Computed values

| Compound | Symmetry | Method | Hull distance [meV per atom] | Atomization energy per atom [eV per atom] | Total DOS at the Fermi energy [per eV per atom] | Sommerfeld constant without mass enhancement [mJ/(mol K²)] | Density [g/cm³] | Formation energy per atom including spin-orbit coupling [eV per atom] |
|---|---|---|---|---|---|---|---|---|
| Rh3Co3W2 | Pm, No. 6 | DFT (r2SCAN) | 63 | 5.89 | 0.56 | 10.48 | 13.64 | -0.078 |